Computed values

DFT-r2SCAN predicts that Ca2Rh2Bi (C2/c) has a volumetric mass density of 7.24 g/cm3, a cohesive energy (E<sub>coh</sub>) of 4.07 eV/atom and a density of states at the Fermi level of 0.31 per eV per atom. DFT-r2SCAN gives Na2RuNbO6 (C2/m) a volumetric mass density of 4.92 g/cm3, a decomposition energy (negative if stable) of 14 meV per atom, a cohesive energy (E<sub>coh</sub>) of 5.25 eV/atom and a density of states at the Fermi level of 0.04 per eV per atom. DFT-PBEsol predicts that Sr2NI (R-3m) has a Hill-averaged shear modulus G<sub>H</sub> of 27.96 GPa, a VRH Young's modulus of 69.93 GPa, an elastic stiffness coefficient c<sub>11</sub> of 89.66 GPa, an elastic stiffness coefficient c<sub>12</sub> of 29.67 GPa and an elastic stiffness coefficient c<sub>13</sub> of 24.33 GPa. r2SCAN+rVV10 gives Br2 Cl1 K1 (P4/mmm) a computed Kane energy at the minimum direct band gap of 0.01 eV.